DFT results

AuAgCu (Imm2) by r2SCAN+D3(BJ)-ATM -> unit cell volume 92.19 Å³, number of formula units Z 2
HfNbF$_{6}$ (Fm$\bar{3}$m) by CHGNet 0.3.0 (machine-learned potential) -> unit cell volume (32 atoms) 610.3 Å³, volume per atom 19.07 Å³
WMo (Cmmm) by PBEsol -> unit cell volume (4 atoms) 62.18 Å³
L12 HfIr$_{3}$ by optB88-vdW -> unit cell volume (4 atoms) 62.55 Å³, volume per atom 15.64 Å³
ZrGe$_{3}$Si$_{2}$N$_{8}$ (C2) by PBEsol -> unit cell volume (Z = 2) 313.7 Å³, volume per atom 11.20 Å³
SrCaSn$_{2}$N$_{4}$ (P4mm) by PBEsol -> unit cell volume 128.3 Å³, number of formula units Z 1
ZnPb$_{3}$O$_{4}$ (Pmm2) by r2SCAN+rVV10 -> unit cell volume 149.5 Å³, number of atoms in the cell 8
CsRbO$_{2}$ (Imm2) by LDA -> unit cell volume 172.7 Å³, number of formula units Z 2
thortveitite-type cadmium pyroarsenate by MACE-MPA-0+D3(BJ) (machine-learned potential) -> unit cell volume (22 atoms) 312.0 Å³
Cu$_{3}$Cd$_{4}$ThO$_{12}$ (Im$\bar{3}$) by r²SCAN -> unit cell volume (40 atoms) 476.8 Å³, volume per atom 11.92 Å³
MoSi (P213) by PBE -> unit cell volume 116.1 Å³, number of formula units Z 4
ThV$_{2}$Al$_{20}$ (Fd$\bar{3}$m) by r²SCAN -> unit cell volume 3025 Å³, number of atoms in the cell 184
Cd$_{3}$Se$_{2}$Te (Imm2) by SevenNet-l3i5 (machine-learned potential) -> unit cell volume 383.1 Å³, number of formula units Z 2
Sn$_{3}$PbO$_{8}$ (Pm) by revTPSS -> unit cell volume (Z = 1) 148.1 Å³, volume per atom 12.34 Å³
Sc2Au2Cd3 (R-3m) by r²SCAN -> unit cell volume (hexagonal axes) 433.2 Å³, number of atoms in the cell 21, volume per atom 20.63 Å³
HfZr$_{2}$GeO$_{8}$ (Cm) by PBE -> unit cell volume 326.1 Å³, number of atoms in the cell 24, volume per atom 13.59 Å³
MgLi$_{3}$ (P6$_{3}$/mmc) by PET-OMat-S (machine-learned potential) -> unit cell volume 160.9 Å³, number of atoms in the cell 8
ScAlN2 (P3m1) by MS2 -> unit cell volume (4 atoms) 49.53 Å³
InAl$_{2}$BN$_{4}$ (P$\bar{4}$2m) by PET-MAD-S 1.6 (machine-learned potential) -> unit cell volume 81.87 Å³, number of atoms in the cell 8
Y$_{5}$ScN$_{4}$ (C2/m) by r2SCAN+rVV10 -> unit cell volume (Z = 2) 350.7 Å³
Ir$_{3}$S$_{8}$ (R$\bar{3}$) by r2SCAN+rVV10 -> unit cell volume (hexagonal axes) 544.8 Å³, number of formula units Z 3
TaWV$_{2}$Ge$_{2}$ (P4mm) by r²SCAN -> unit cell volume 88.83 Å³, number of formula units Z 1
Tb$_{2}$Rh$_{3}$Cu (R$\bar{3}$m) by r²SCAN -> unit cell volume (hexagonal axes) 309.4 Å³, number of atoms in the cell 18
C13H11BF2N2O (P-1) by r2SCAN+rVV10 -> unit cell volume (Z = 2) 568.2 Å³, volume per atom 9.470 Å³